Calculations on cubic La6Ga2NF in Fm-3m with r²SCAN+rVV10 yield an interband part of Im ε(ω) at a photon energy of 0.5 eV of 42, an interband part of Im ε(ω) at a photon energy of 0.75 eV of 34, an interband part of Im ε(ω) at a photon energy of 1 eV of 29, an interband part of Im ε(ω) at a photon energy of 1.25 eV of 26, an interband part of Im ε(ω) at a photon energy of 1.5 eV of 28 and an interband part of Im ε(ω) at a photon energy of 2 eV of 20.
With DFT-r2SCAN, we obtain for orthorhombic Hf3Cu8 in Pnma an interband part of Im ε(ω) at a photon energy of 0.5 eV of 115, an interband part of Im ε(ω) at a photon energy of 0.75 eV of 73, an interband part of Im ε(ω) at a photon energy of 1 eV of 51, an interband part of Im ε(ω) at a photon energy of 1.25 eV of 36, an interband part of Im ε(ω) at a photon energy of 1.5 eV of 29 and an interband part of Im ε(ω) at a photon energy of 2 eV of 19.
Calculations on cubic Ti4Rh7Si6 in Im-3m with DFT-r2SCAN yield an interband part of Im ε(ω) at a photon energy of 0.5 eV of 1.9, an interband part of Im ε(ω) at a photon energy of 0.75 eV of 8.3, an interband part of Im ε(ω) at a photon energy of 1 eV of 26, an interband part of Im ε(ω) at a photon energy of 1.25 eV of 29, an interband part of Im ε(ω) at a photon energy of 1.5 eV of 43 and an interband part of Im ε(ω) at a photon energy of 2 eV of 24.
Calculations on hexagonal Sc3CuIn3Si2 in P-62m with DFT-r2SCAN yield an interband part of Im ε(ω) at a photon energy of 3 eV of 18 and an interband part of Im ε(ω) at a photon energy of 5 eV of 8.3.
Calculations on Rh4PdGa3 in P4/mmm with DFT-r2SCAN yield an interband part of Im ε(ω) at a photon energy of 0.5 eV of 64, an interband part of Im ε(ω) at a photon energy of 0.75 eV of 35, an interband part of Im ε(ω) at a photon energy of 1 eV of 31, an interband part of Im ε(ω) at a photon energy of 1.25 eV of 32, an interband part of Im ε(ω) at a photon energy of 1.5 eV of 30 and an interband part of Im ε(ω) at a photon energy of 2 eV of 22.
Calculations on monoclinic Ag3SnSe2S2 in C2 with r²SCAN+rVV10 yield an interband part of Im ε(ω) at a photon energy of 3 eV of 2.7 and an interband part of Im ε(ω) at a photon energy of 5 eV of 7.3.
With DFT-r2SCAN, we obtain for orthorhombic Ca2IrPtGe4 in Amm2 an interband part of Im ε(ω) at a photon energy of 3 eV of 11 and an interband part of Im ε(ω) at a photon energy of 5 eV of 7.9.
With DFT-r2SCAN, we obtain for orthorhombic Ti6PtC4 in Cmcm an interband part of Im ε(ω) at a photon energy of 0.5 eV of 59, an interband part of Im ε(ω) at a photon energy of 0.75 eV of 52, an interband part of Im ε(ω) at a photon energy of 1 eV of 40, an interband part of Im ε(ω) at a photon energy of 1.25 eV of 32, an interband part of Im ε(ω) at a photon energy of 1.5 eV of 18 and an interband part of Im ε(ω) at a photon energy of 2 eV of 16.
With DFT-r2SCAN, we obtain for tetragonal Zn2GaSn in I-42d an interband part of Im ε(ω) at a photon energy of 3 eV of 17 and an interband part of Im ε(ω) at a photon energy of 5 eV of 4.0.
With DFT-r2SCAN, we obtain for tetragonal BaSr4Mg in P4/mmm an interband part of Im ε(ω) at a photon energy of 0.5 eV of 45, an interband part of Im ε(ω) at a photon energy of 0.75 eV of 27, an interband part of Im ε(ω) at a photon energy of 1 eV of 22, an interband part of Im ε(ω) at a photon energy of 1.25 eV of 18, an interband part of Im ε(ω) at a photon energy of 1.5 eV of 13 and an interband part of Im ε(ω) at a photon energy of 2 eV of 6.6.
Calculations on orthorhombic La3YIn in Cmcm with DFT-r2SCAN yield an interband part of Im ε(ω) at a photon energy of 0.5 eV of 83, an interband part of Im ε(ω) at a photon energy of 0.75 eV of 56, an interband part of Im ε(ω) at a photon energy of 1 eV of 47, an interband part of Im ε(ω) at a photon energy of 1.25 eV of 36, an interband part of Im ε(ω) at a photon energy of 1.5 eV of 30 and an interband part of Im ε(ω) at a photon energy of 2 eV of 23.
Calculations on CaAu4Al4 in P42/nmc with DFT-r2SCAN yield an interband part of Im ε(ω) at a photon energy of 0.5 eV of 91, an interband part of Im ε(ω) at a photon energy of 0.75 eV of 63, an interband part of Im ε(ω) at a photon energy of 1 eV of 44, an interband part of Im ε(ω) at a photon energy of 1.25 eV of 35, an interband part of Im ε(ω) at a photon energy of 1.5 eV of 23 and an interband part of Im ε(ω) at a photon energy of 2 eV of 19.
Calculations on orthorhombic SrAu3Al2 in Cmcm with DFT-r2SCAN yield an interband part of Im ε(ω) at a photon energy of 0.5 eV of 80, an interband part of Im ε(ω) at a photon energy of 0.75 eV of 42, an interband part of Im ε(ω) at a photon energy of 1 eV of 30, an interband part of Im ε(ω) at a photon energy of 1.25 eV of 25, an interband part of Im ε(ω) at a photon energy of 1.5 eV of 22 and an interband part of Im ε(ω) at a photon energy of 2 eV of 15.
With DFT-r2SCAN, we obtain for tetragonal Sc3Cu2Au in P4/mmm an interband part of Im ε(ω) at a photon energy of 3 eV of 7.9 and an interband part of Im ε(ω) at a photon energy of 5 eV of 9.2.
With DFT-r2SCAN, we obtain for orthorhombic Pd3PtAs2 in Cmc2_1 an interband part of Im ε(ω) at a photon energy of 3 eV of 11 and an interband part of Im ε(ω) at a photon energy of 5 eV of 7.1.
Calculations on tetragonal Zr5Cd3 in P4/mmm with DFT-r2SCAN yield an interband part of Im ε(ω) at a photon energy of 0.5 eV of 67, an interband part of Im ε(ω) at a photon energy of 0.75 eV of 44, an interband part of Im ε(ω) at a photon energy of 1 eV of 34, an interband part of Im ε(ω) at a photon energy of 1.25 eV of 29, an interband part of Im ε(ω) at a photon energy of 1.5 eV of 26 and an interband part of Im ε(ω) at a photon energy of 2 eV of 19.